formula, space group, functional, result
Y4ThAs5, Immm, DFT (r2SCAN), conventional cell volume 504.4 Å³; number of formula units Z 2
K4Mn7As6, #115, DFT (r2SCAN), unit cell volume (Z = 1) 399.3 Å³
CsPbBr3, #167, hybrid DFT (HSE06), "cell volume V (hexagonal axes, Z = 6) 1246 Å³"
Ti3Cu2O, #213, r2SCAN+rVV10, volume of the unit cell (Z = 4) 298.6 Å³
Mg2Cu3Ge2, #12, DFT (r2SCAN), unit cell volume (14 atoms) 217.3 Å³
C6H7N3OS, #2, r2SCAN+rVV10, unit cell volume 333.7 Å³; number of atoms in the cell 36; volume per atom 9.270 Å³
Zn3InAlS6, #146, DFT-PBEsol, "cell volume V (hexagonal axes, Z = 3) 692.7 Å³"
InBN2, #115, MS2, volume of the conventional unit cell (4 atoms) 39.67 Å³; volume per atom 9.918 Å³